Task: estimate the r2SCAN result for As$_{2}$CaRh (Cmcm).
Answer: permittivity at 633 nm (ε1) -0.63 and permittivity at 633 nm (ε2) 12

Task: estimate the r2SCAN result for Ba2CaBiO6 (Fm-3m).
Answer: permittivity at 633 nm (ε1) 2.7 and permittivity at 633 nm (ε2) 0.06

Q: What does r2SCAN give for GaMn (I4$_{1}$/amd)?
A: The permittivity at 633 nm (ε1) is -0.36 and the permittivity at 633 nm (ε2) is 24.

Task: estimate the r2SCAN result for Al$_{2}$GaPt$_{9}$ (P4/mmm).
Answer: permittivity at 633 nm (ε1) 15 and permittivity at 633 nm (ε2) 41

Q: What does r2SCAN give for La2Au3ZnAl4 (P-4m2)?
A: The permittivity at 633 nm (ε1) is -0.38 and the permittivity at 633 nm (ε2) is 14.

Q: What does r2SCAN give for OTi$_{6}$ (P$\bar{3}$1m)?
A: The permittivity at 633 nm (ε1) is 3.4 and the permittivity at 633 nm (ε2) is 26.

Q: What does r2SCAN give for Tl-1212 CaCu$_{2}$O$_{7}$Sr$_{2}$Tl?
A: The permittivity at 633 nm (ε1) is 3.0 and the permittivity at 633 nm (ε2) is 1.4.

Q: What does r2SCAN give for PtAuZn (P2/m)?
A: The permittivity at 633 nm (ε1) is -8.3 and the permittivity at 633 nm (ε2) is 17.

Q: What does r2SCAN give for MgS$_{5}$Sc$_{4}$ (I4/m)?
A: The permittivity at 633 nm (ε1) is -4.5 and the permittivity at 633 nm (ε2) is 2.3.

Task: estimate the r2SCAN result for Ti4SnC2S (P-6m2).
Answer: permittivity at 633 nm (ε1) 1.3 and permittivity at 633 nm (ε2) 18

Q: What does r2SCAN give for AgCu3Se3 (R-3)?
A: The permittivity at 633 nm (ε1) is 0.62 and the permittivity at 633 nm (ε2) is 1.9.

Task: estimate the r2SCAN result for Ni$_{6}$SrY$_{12}$ (Im$\bar{3}$).
Answer: permittivity at 633 nm (ε1) -2.0 and permittivity at 633 nm (ε2) 21

Task: estimate the r2SCAN result for CoIrTiZr (F$\bar{4}$3m).
Answer: permittivity at 633 nm (ε1) 11 and permittivity at 633 nm (ε2) 14

Q: What does r2SCAN give for SrCu5Al7 (Imm2)?
A: The permittivity at 633 nm (ε1) is -4.1 and the permittivity at 633 nm (ε2) is 32.

Q: What does r2SCAN give for Ir$_{3}$Se$_{2}$Te$_{4}$ (C2/m)?
A: The permittivity at 633 nm (ε1) is 14 and the permittivity at 633 nm (ε2) is 19.

Q: What does r2SCAN give for Au$_{3}$HfPd$_{4}$ (P4/mmm)?
A: The permittivity at 633 nm (ε1) is 3.4 and the permittivity at 633 nm (ε2) is 39.